Computed values

Formula	Symmetry	Method	Manganese 3d density of states at the Fermi energy per eV per manganese atom	Platinum 5d density of states at the Fermi energy per eV per platinum atom
Mn1 Pt3	I4/mmm, tetragonal	r2SCAN	0.16	0.70